Computed values

Zr3Se4Te2, S substituting for Te in a sheet, 16.7% S
functional: DFT (r2SCAN)
electron affinity: 5.01 eV